Calculated properties

Formula; Symmetry; System; Theory; Remark; Result
SrZnMnF6; P312, trigonal; -; r²SCAN+U and HSE06; -; "largest longitudinal e 0.07 C/m²; largest longitudinal d 1.6 pC/N; largest shear d 3.2 pC/N; size of hydrostatic d 0.0 pC/N; largest longitudinal g 26.0 mV m/N; largest thickness coupling k2 0.1 %"
Be2Si2AsP3; C2, monoclinic; Li dopant on a Be site (LiBe), at the chemical potential limit most favorable to the defect; r²SCAN with HSE06 band edges; -; formation energy with Fermi level in mid gap 1.16 eV
GaBP2; R3m, rhombohedral; -; r²SCAN0; -; calculated band gap 2.0 eV
La2Rh3IrSb4; P-4m2, tetragonal; -; r2SCAN; -; "electrons per atom (filled shells, Ir 5d) 8.2; band centre from the Fermi level (filled shells, Ir 5d) -2.80 eV; electrons per atom (filled shells, Sb 5s) 1.5; band centre from the Fermi level (filled shells, Sb 5s) -10.27 eV; electrons per atom (filled shells, Sb 5p) 3.3; band centre from the Fermi level (filled shells, Sb 5p) -3.97 eV"
Sb2XeF14; P-1, triclinic; -; r²SCAN+rVV10; -; energy of formation -2.0 eV/atom
BaZnO2; P3121; -; r2SCAN; signs depend on the cell's orientation; "Pockels coefficient (r11) -4.15 pm/V; Pockels coefficient (r41) -0.11 pm/V"
RbBa2OsO5; Immm, orthorhombic; -; r2SCAN; -; calculated band gap 1.3 eV
ZrCrSi; Pnma, orthorhombic; -; r2SCAN; -; states at the Fermi level 0.58 per eV per atom
Cs3Rb2AuSb2; R-3m, rhombohedral; -; PET-OMAD-S (machine-learned potential); -; "shear modulus (Hill average) 7.25 GPa; Young's modulus (Hill average) 18.76 GPa; elastic constant C11 28.42 GPa; elastic constant C12 12.02 GPa; elastic constant C13 4.66 GPa; elastic constant C33 36.85 GPa"
TlNbF8; Amm2, orthorhombic; -; DSH; -; calculated band gap 5.8 eV
TiMnCo2Ir2Ga2; P-4m2, tetragonal; -; r2SCAN; -; "interband ε2 (0.5 eV) 16; interband ε2 (0.75 eV) 16; interband ε2 (1 eV) 18; interband ε2 (1.25 eV) 20; interband ε2 (1.5 eV) 21; interband ε2 (2 eV) 21"
CuSb; P63/mmc; -; r2SCAN; -; "interband ε2 (0.5 eV) 69; interband ε2 (0.75 eV) 46; interband ε2 (1 eV) 49; interband ε2 (1.25 eV) 50; interband ε2 (1.5 eV) 32; interband ε2 (2 eV) 14"
Sc4TiGa5; P4/mmm, tetragonal; -; r2SCAN; -; "mean Bader basin volume (Sc) 12.2 Å³; mean Bader basin volume (Ti) 12.4 Å³; mean Bader basin volume (Ga) 23.9 Å³"
La3NiGa5; P-62m, hexagonal; -; r2SCAN; -; bulk modulus 66 GPa
AuS2I; C222_1, orthorhombic; -; r²SCAN+D3(BJ); -; lowest optical phonon at the zone centre (negative if imaginary) 27.93 cm⁻¹
2L-NbOI2; -; -; r²SCAN+rVV10; -; "work of separation 0.249 J/m²; shear stiffness 17.4 GPa/nm; gap between the layers' outermost nuclei 2.84 Å"